Computed values

Compound  Space group  System  Functional  Sommerfeld parameter γ [mJ/(mol K²)]
intermetallic Nb2NiBi  P21/m, no. 11  -0.5% equibiaxial strain in (010)  PBEsol+DMFT  9.860